Simulation summary

RuNi2Cr in Pmmn, #59 by DFT (r2SCAN) (remark: metallic, and in good metals electrons carry most of the heat) => bulk/shear modulus ratio 2.11, longitudinal wave speed cL 5.88 km/s, sound velocity vT (shear mode) 3.17 km/s, mean acoustic wave velocity 3.54 km/s, Debye temperature 463 K, minimum lattice thermal conductivity 1.3 W m⁻¹ K⁻¹
Pt3IrBa8 in R-3m, #166 by r²SCAN+rVV10 (remark: metallic, and in good metals electrons carry most of the heat) => bulk/shear modulus ratio 2.24, longitudinal wave speed cL 2.01 km/s, sound velocity vT (shear mode) 1.06 km/s, mean acoustic wave velocity 1.19 km/s, Debye temperature 100 K, minimum lattice thermal conductivity 0.19 W m⁻¹ K⁻¹
Ir3CoY2 in R-3m, #166 by DFT (r2SCAN) (remark: metallic, and in good metals electrons carry most of the heat) => bulk/shear modulus ratio 2.47, longitudinal wave speed cL 4.64 km/s, sound velocity vT (shear mode) 2.38 km/s, mean acoustic wave velocity 2.66 km/s, Debye temperature 307 K, minimum lattice thermal conductivity 0.78 W m⁻¹ K⁻¹
Pt3RuSc4 in P4/mmm, #123 by DFT (r2SCAN) (remark: metallic, and in good metals electrons carry most of the heat) => bulk/shear modulus ratio 4.13, longitudinal wave speed cL 4.40 km/s, sound velocity vT (shear mode) 1.88 km/s, mean acoustic wave velocity 2.12 km/s, Debye temperature 245 K, minimum lattice thermal conductivity 0.68 W m⁻¹ K⁻¹
PdCaSi in Imm2, #44 by DFT (r2SCAN) (remark: metallic, and in good metals electrons carry most of the heat) => bulk/shear modulus ratio 2.14, longitudinal wave speed cL 5.37 km/s, sound velocity vT (shear mode) 2.88 km/s, mean acoustic wave velocity 3.22 km/s, Debye temperature 359 K, minimum lattice thermal conductivity 0.87 W m⁻¹ K⁻¹
GaZn2Ag3Mg3 in P-62m, #189 by DFT (r2SCAN) (remark: metallic, and in good metals electrons carry most of the heat) => bulk/shear modulus ratio 2.30, longitudinal wave speed cL 4.23 km/s, sound velocity vT (shear mode) 2.22 km/s, mean acoustic wave velocity 2.48 km/s, Debye temperature 287 K, minimum lattice thermal conductivity 0.73 W m⁻¹ K⁻¹
Rh3La4Ge in Pmm2, #25 by DFT (r2SCAN) (remark: metallic, and in good metals electrons carry most of the heat) => bulk/shear modulus ratio 5.31, longitudinal wave speed cL 3.43 km/s, sound velocity vT (shear mode) 1.33 km/s, mean acoustic wave velocity 1.51 km/s, Debye temperature 155 K, minimum lattice thermal conductivity 0.40 W m⁻¹ K⁻¹
Sc4Rh2Cu in R-3m by DFT (r2SCAN) (remark: metallic, and in good metals electrons carry most of the heat) => bulk/shear modulus ratio 3.00, longitudinal wave speed cL 5.18 km/s, sound velocity vT (shear mode) 2.49 km/s, mean acoustic wave velocity 2.80 km/s, Debye temperature 314 K, minimum lattice thermal conductivity 0.80 W m⁻¹ K⁻¹
Ta2CrS6 in C2/m, #12 by r²SCAN+rVV10 => bulk/shear modulus ratio 1.69, longitudinal wave speed cL 3.63 km/s, sound velocity vT (shear mode) 2.09 km/s, mean acoustic wave velocity 2.32 km/s, Debye temperature 255 K, minimum lattice thermal conductivity 0.59 W m⁻¹ K⁻¹
ZnAg2Y2 in P4/mbm, #127 by DFT (r2SCAN) (remark: metallic, and in good metals electrons carry most of the heat) => bulk/shear modulus ratio 5.25, longitudinal wave speed cL 3.63 km/s, sound velocity vT (shear mode) 1.41 km/s, mean acoustic wave velocity 1.60 km/s, Debye temperature 168 K, minimum lattice thermal conductivity 0.45 W m⁻¹ K⁻¹
Ga2ZnAu in P21/m, #11 by DFT (r2SCAN) (remark: metallic, and in good metals electrons carry most of the heat) => bulk/shear modulus ratio 3.85, longitudinal wave speed cL 3.56 km/s, sound velocity vT (shear mode) 1.56 km/s, mean acoustic wave velocity 1.77 km/s, Debye temperature 203 K, minimum lattice thermal conductivity 0.55 W m⁻¹ K⁻¹
ScB2C in Pbam, #55 by DFT (r2SCAN) (remark: metallic, and in good metals electrons carry most of the heat) => bulk/shear modulus ratio 1.23, longitudinal wave speed cL 10.9 km/s, sound velocity vT (shear mode) 6.83 km/s, mean acoustic wave velocity 7.52 km/s, Debye temperature 1065 K, minimum lattice thermal conductivity 3.1 W m⁻¹ K⁻¹
GaVRh2 in P4/mmm, #123 by DFT (r2SCAN) (remark: metallic, and in good metals electrons carry most of the heat) => bulk/shear modulus ratio 2.12, longitudinal wave speed cL 5.99 km/s, sound velocity vT (shear mode) 3.22 km/s, mean acoustic wave velocity 3.60 km/s, Debye temperature 449 K, minimum lattice thermal conductivity 1.2 W m⁻¹ K⁻¹
Cs2AuIF8 in Immm by DFT (r2SCAN) => bulk/shear modulus ratio 2.45, longitudinal wave speed cL 2.52 km/s, sound velocity vT (shear mode) 1.30 km/s, mean acoustic wave velocity 1.45 km/s, Debye temperature 160 K, minimum lattice thermal conductivity 0.39 W m⁻¹ K⁻¹
Cu2GaTe2Se in Cc by r²SCAN+rVV10 (remark: metallic, and in good metals electrons carry most of the heat) => bulk/shear modulus ratio 3.09, longitudinal wave speed cL 3.91 km/s, sound velocity vT (shear mode) 1.86 km/s, mean acoustic wave velocity 2.09 km/s, Debye temperature 215 K, minimum lattice thermal conductivity 0.51 W m⁻¹ K⁻¹
Co2ZrAl in Fm-3m by DFT (r2SCAN) (remark: metallic, and in good metals electrons carry most of the heat) => bulk/shear modulus ratio 1.52, longitudinal wave speed cL 6.35 km/s, sound velocity vT (shear mode) 3.76 km/s, mean acoustic wave velocity 4.16 km/s, Debye temperature 513 K, minimum lattice thermal conductivity 1.3 W m⁻¹ K⁻¹
SrAgAuAl2 in Imm2 by DFT (r2SCAN) (remark: metallic, and in good metals electrons carry most of the heat) => bulk/shear modulus ratio 3.28, longitudinal wave speed cL 3.82 km/s, sound velocity vT (shear mode) 1.78 km/s, mean acoustic wave velocity 2.00 km/s, Debye temperature 212 K, minimum lattice thermal conductivity 0.52 W m⁻¹ K⁻¹
C24H20Mn3N10O10 in P-1, #2 by r²SCAN+rVV10 => bulk/shear modulus ratio 2.56, longitudinal wave speed cL 4.03 km/s, sound velocity vT (shear mode) 2.04 km/s, mean acoustic wave velocity 2.29 km/s, Debye temperature 315 K, minimum lattice thermal conductivity 0.96 W m⁻¹ K⁻¹
Ni2CaO4 in P2/c, #13 by r²SCAN+U => bulk/shear modulus ratio 2.38, longitudinal wave speed cL 6.79 km/s, sound velocity vT (shear mode) 3.52 km/s, mean acoustic wave velocity 3.94 km/s, Debye temperature 525 K, minimum lattice thermal conductivity 1.5 W m⁻¹ K⁻¹
Co2LaSb2 in P4/nmm, #129 by DFT (r2SCAN) (remark: metallic, and in good metals electrons carry most of the heat) => bulk/shear modulus ratio 2.17, longitudinal wave speed cL 4.55 km/s, sound velocity vT (shear mode) 2.43 km/s, mean acoustic wave velocity 2.72 km/s, Debye temperature 298 K, minimum lattice thermal conductivity 0.71 W m⁻¹ K⁻¹
PdZr5 in P4/mmm, #123 by DFT (r2SCAN) (remark: metallic, and in good metals electrons carry most of the heat) => bulk/shear modulus ratio 2.84, longitudinal wave speed cL 4.60 km/s, sound velocity vT (shear mode) 2.25 km/s, mean acoustic wave velocity 2.53 km/s, Debye temperature 270 K, minimum lattice thermal conductivity 0.65 W m⁻¹ K⁻¹
Sn3MnBa4O12 in Im-3m, #229 by r²SCAN+U => bulk/shear modulus ratio 1.50, longitudinal wave speed cL 6.54 km/s, sound velocity vT (shear mode) 3.88 km/s, mean acoustic wave velocity 4.30 km/s, Debye temperature 537 K, minimum lattice thermal conductivity 1.4 W m⁻¹ K⁻¹
Hf2CoLaN4 in Cmcm, #63 by DFT (r2SCAN) (remark: metallic, and in good metals electrons carry most of the heat) => bulk/shear modulus ratio 1.79, longitudinal wave speed cL 6.01 km/s, sound velocity vT (shear mode) 3.40 km/s, mean acoustic wave velocity 3.78 km/s, Debye temperature 483 K, minimum lattice thermal conductivity 1.3 W m⁻¹ K⁻¹
C11H14Cl2O in P21, #4 by r²SCAN+rVV10 => bulk/shear modulus ratio 2.86, longitudinal wave speed cL 3.37 km/s, sound velocity vT (shear mode) 1.64 km/s, mean acoustic wave velocity 1.85 km/s, Debye temperature 260 K, minimum lattice thermal conductivity 0.83 W m⁻¹ K⁻¹